First-principles data

* ordered Ga0.625Al0.375Se0.625S0.375 (No. 156), +1.5% uniaxial strain along [1-100]: DFT (LDA) calculated direct band gap 1.139 eV
* Hg2Co12Si16O41Cl8 (Cm): r2SCAN+U+rVV10 energy per unit area required to peel a layer from the bulk 3.6 meV/Å²